DFT results

Compound	Space group	Theory	Shear modulus G [GPa]	E-modulus [GPa]	Poisson ratio	Mass density [g/cm³]	Bulk modulus B [GPa]	Universal elastic anisotropy (AU)
Ca3Au2Zn2P4	P-3m1	DFT (r2SCAN)	40.6	103	0.27	5.74	73.5	0.24